[r²SCAN+D3(BJ)] indium gallium selenide (InGa3Se4) (space group Cm), nanosheet, 2-layer-thick film: energy of cleavage = 0.26 J/m2
[rVV10] GaAsP2Se6 (space group R3), sheet, 2 layers: energy of cleavage = 0.34 J/m2
[MACE-MPA-0+D3(BJ) (machine-learned potential)] MoSeTe (space group P-3m1), nanosheet, 2-layer-thick film: energy of cleavage = 0.57 J/m2
[SevenNet-0+D3(BJ) (machine-learned potential)] WSSe (space group R3m), sheet, 3 layers: energy of cleavage = 0.57 J/m2
[LDA] alpha-GeSe (space group Pnma), sheet, 2 layers (remark: doubtful): energy of cleavage = 0.42 J/m2
[PBE+D3(BJ)] Sn2GeSe6 (space group P-31m), nanosheet, 2-layer-thick film: energy of cleavage = 0.36 J/m2
[rev-vdW-DF2] tin platinum sulfide (SnPtS4) (space group P2/m), nanosheet, 2-layer-thick film: energy of cleavage = 0.38 J/m2
[PET-OMat-S+D3(BJ) (machine-learned potential)] BiSbTe3 (space group P21/m), sheet, 2 layers: energy of cleavage = 0.40 J/m2
[PET-OMAD-S+D3(BJ) (machine-learned potential)] ScSbSeTe2 (space group Cm), nanosheet, 2-layer-thick film: energy of cleavage = 0.69 J/m2
[MACE-MPA-0+D3(BJ) (machine-learned potential)] CeOS (space group P3m1), nanosheet, 1 ML: energy of cleavage = 0.28 J/m2
[r²SCAN+D3(BJ)] InGaSSe (space group R3m), nanosheet, 2-layer-thick film: energy of cleavage = 0.28 J/m2
[LDA] SnBiSbTe4 (space group R3m), nanosheet, 2-layer-thick film: energy of cleavage = 0.37 J/m2
[r²SCAN+D3(BJ)] palladium tantalum selenide (PdTa2Se5) (space group Cmcm), nanosheet, 1 ML: energy of cleavage = 0.40 J/m2
[PBE+D3(BJ)] 4H-SnS2 (space group P63mc), sheet, 1 layer: energy of cleavage = 0.31 J/m2
[PBE+D3(BJ)] hafnium tin sulfide (HfSn2S6) (space group C2/m), nanosheet, 1 ML: energy of cleavage = 0.33 J/m2
[PBE+D3(BJ)] Sb4S5Se (space group Cm), nanosheet, 2-layer-thick film: energy of cleavage = 0.37 J/m2